DFT results

We ran DFT-r2SCAN on RbGd2CuS4 in Cmcm and found that its quadrupole coupling size (Gd) is 74.7 MHz, its highest NQR line (Gd) is 37.4 MHz, its field gradient Vzz (Cu) is -2.57 ×10²¹ V/m², its field gradient's asymmetry (Cu) is 0.61, its quadrupole coupling size (Cu) is 13.7 MHz and its highest NQR line (Cu) is 7.24 MHz. We ran DFT-r2SCAN on Zn$_{2}$Ti$_{2}$SnO$_{7}$ in #63 and found that its quadrupole coupling size (Ti) is 18.7 MHz, its highest NQR line (Ti) is 3.99 MHz, its field gradient Vzz (Sn) is -14.8 ×10²¹ V/m² and its field gradient's asymmetry (Sn) is 0.41. We ran DFT-r2SCAN on Mn2Fe2Ni2GaAl in P-4m2 and found that its quadrupole coupling size (Al) is 0.404 MHz and its highest NQR line (Al) is 0.112 MHz. We ran DFT-r2SCAN on CaYAg in #107 and found that its quadrupole coupling size (Ca) is 1.34 MHz and its highest NQR line (Ca) is 0.288 MHz.